First-principles data

r²SCAN predicts that BiSc₆Se₃S₂ [C2/m] has a nearest-neighbour Sc–S distance of 2.57 Å, a nearest-neighbour Sc–Se distance of 2.65 Å and a nearest-neighbour Bi–Sc distance of 2.86 Å. r²SCAN gives ScRhIn₄Ga [P4/mmm] a Sc 3d PDOS at E_F (states/eV/Sc atom) of 0.61, a Rh 4d PDOS at E_F (states/eV/Rh atom) of 0.35, an In 5s PDOS at E_F (states/eV/In atom) of 0.053, an In 5p PDOS at E_F (states/eV/In atom) of 0.20, a Ga 4s PDOS at E_F (states/eV/Ga atom) of 0.045 and a Ga 4p PDOS at E_F (states/eV/Ga atom) of 0.21. GGA-PBEsol predicts that a substitutional Sn impurity at the Sb site in NaHgPbSb [F4̄3m] (site fraction 1/8) has a computed ε(lowest unoccupied) − ε(highest occupied) of 0.000 eV. GGA-PBEsol gives MgAg₂SnSe₄ [P4̄2m] (under uniaxial strain of +1.5% in the [001] direction) (remark: without LO-TO splitting) an ω_max(Γ) of 284 cm^-1. r²SCAN+rVV10 predicts that NbSe3 [P21/m] (at 600 K) (remark: metallic, and in good metals electrons carry most of the heat; by PBEsol, their part is 2.9 W/(m K) at 300 K; the lattice part leaves out scattering by electrons, so may be too high) has a κ_lat (a axis) of 0.62 W/m·K, a b-direction phonon thermal conductivity k_ph of 4.3 W/m·K and a c-axis lattice thermal conductivity of 1.1 W/m·K. r²SCAN predicts that ScAgAs₂ [P4/nmm] has a plasma frequency of 4.70 eV, a Fermi velocity v_F (rms) of 7.91 ×10⁵ m/s, an interconnect figure of merit ρλ of 21.6 ×10⁻¹⁶ Ω m², a minimum plasma frequency of 1.77 eV, a maximum plasma frequency of 5.62 eV and a resistivity scaling figure of merit ρλ for the best axis of 15.8 ×10⁻¹⁶ Ω m². r²SCAN gives Ti₂NbV₂B₆ [Cmmm] an absorption cross section per unit volume of a small sphere in water from 400 to 700 nm of 12 μm²/μm³ and an absorption cross section per unit volume of a small sphere in water from 700 to 1350 nm of 4.6 μm²/μm³. r²SCAN gives ThCr2Si2-type SmIr₂Si₂ an interband contribution to ε_2 at 0.5 eV of 23, an interband contribution to ε_2 at 0.75 eV of 25, an interband contribution to ε_2 at 1 eV of 26, an interband contribution to ε_2 at 1.25 eV of 25, an interband contribution to ε_2 at 1.5 eV of 17 and an interband contribution to ε_2 at 2 eV of 15. r²SCAN gives ordered In₀.₂Ga₀.₂Al₀.₆P [R3m] (biaxial ε_∥ = +3.6%, (0001) plane) a relative change in the (0001) interplanar spacing of -1.666 %. r²SCAN gives Na₂AcYTe₄ [P2/m] (remark: doubtful) an electron effective mass of 0.48 mₑ. r²SCAN+rVV10 with HSE06 band edges gives GeS(100) [Pnma] with a ScPt(110) [Pm3̄m] overlayer (remark: this method failed a lab check: a barrier's change between two metals on one substrate) an n-type SBH of 0.780 eV and a p-type SBH of 0.909 eV. r²SCAN predicts that HfZr₄C₄ [I4/m] has an electronic density of states N(E_F) with SO coupling of 0.24 per eV per atom and an atomization energy per atom with SOC of 7.47 eV atom⁻¹.